DFT results

Calculations on KAgBeF5 [C2/c] with r2SCAN meta-GGA yield a volume of the unit cell (Z = 4) of 458.6 Å³.
Calculations on CoAgBi4 [P2_1/c, no. 14] with DFT (PBE) yield a volume of the unit cell of 316.9 Å³ and a number of formula units Z of 2.
With r2SCAN meta-GGA, we obtain for chalcopyrite CdSiAs2 [I-42d, no. 122] a volume of the unit cell (16 atoms) of 383.5 Å³.
With DFT (PBE), we obtain for NaBiRu2O6 [P4mm] a volume of the unit cell (10 atoms) of 125.9 Å³ and a volume per atom of 12.59 Å³.
Calculations on CaYZn2Ga2 [P-3m1, no. 164] with r2SCAN meta-GGA yield a volume of the unit cell (Z = 1) of 125.2 Å³.
Calculations on YAu2Zn5 [C2/m] with PET-MAD-S 1.6 (machine-learned potential) yield a volume of the unit cell of 282.7 Å³ and a number of atoms in the cell of 16.
With r2SCAN meta-GGA, we obtain for Y2Mn2Co15 [R-3m, no. 166] a volume of the unit cell (hexagonal axes, Z = 3) of 733.6 Å³.
Calculations on InGaPSb [R3m, no. 160] with PET-OMat-S (machine-learned potential) yield a volume of the unit cell (hexagonal axes) of 337.7 Å³ and a number of atoms in the cell of 12.
With r2SCAN+rVV10, we obtain for CsTlGeI4 [I4mm, no. 107] a volume of the unit cell (Z = 2) of 607.6 Å³.
Calculations on AgAlSiSe4 [I-4] with SCAN yield a volume of the unit cell of 353.4 Å³ and a number of formula units Z of 2.
With MACE-MPA-0 (machine-learned potential), we obtain for Al8C2S7O [Cm, no. 8] a volume of the unit cell of 683.3 Å³, a number of atoms in the cell of 36 and a volume per atom of 18.98 Å³.
With N12, we obtain for LuTaSe4 [C2/c, no. 15] a volume of the unit cell (24 atoms) of 560.3 Å³.
Calculations on Mg2BeHgZn2TeS5 [P1, no. 1] with DFT (PBEsol) yield a volume of the unit cell of 258.5 Å³ and a number of formula units Z of 1.
With SevenNet-l3i5 (machine-learned potential), we obtain for TiPtPdAu [I-4m2, no. 119] a volume of the unit cell (8 atoms) of 128.0 Å³ and a volume per atom of 15.99 Å³.
Calculations on TaPd2 [I4/mmm, no. 139] with optB88-vdW yield a volume of the unit cell (Z = 2) of 96.95 Å³ and a volume per atom of 16.16 Å³.
With r2SCAN meta-GGA, we obtain for SrAg4Cd [Cmmm, no. 65] a volume of the unit cell (12 atoms) of 267.0 Å³.